intermetallic Ba$_{2}$Ca$_{4}$Rh (No. 139) by DFT-r2SCAN => main component V$_{zz}$ of the EFG tensor at Ba 0.51 ×10²¹ V/m², Ba quadrupolar asymmetry parameter η$_{Q}$ 0.00, modulus of the barium nuclear quadrupole coupling e²Qq/h 2.90 MHz, maximum barium nuclear quadrupole resonance (NQR) frequency 1.45 MHz, main component V$_{zz}$ of the EFG tensor at Rh 2.93 ×10²¹ V/m², Rh quadrupolar asymmetry parameter η$_{Q}$ 0.00
Ba2AgSn3 (Fmmm) by DFT-r2SCAN => main component V$_{zz}$ of the EFG tensor at Ag 10.4 ×10²¹ V/m², Ag quadrupolar asymmetry parameter η$_{Q}$ 0.03
CmH$_{2}$I (No. 166) by r2SCAN+rVV10 => main component V$_{zz}$ of the EFG tensor at I 9.39 ×10²¹ V/m², I quadrupolar asymmetry parameter η$_{Q}$ 0.01, modulus of the iodine nuclear quadrupole coupling e²Qq/h 156 MHz, maximum iodine nuclear quadrupole resonance (NQR) frequency 46.9 MHz
SrHfSi2O7 (P21/c) by DFT-r2SCAN => main component V$_{zz}$ of the EFG tensor at Sr 5.06 ×10²¹ V/m², Sr quadrupolar asymmetry parameter η$_{Q}$ 0.95, modulus of the strontium nuclear quadrupole coupling e²Qq/h 37.3 MHz, maximum strontium nuclear quadrupole resonance (NQR) frequency 5.74 MHz, main component V$_{zz}$ of the EFG tensor at Hf -5.80 ×10²¹ V/m², Hf quadrupolar asymmetry parameter η$_{Q}$ 0.21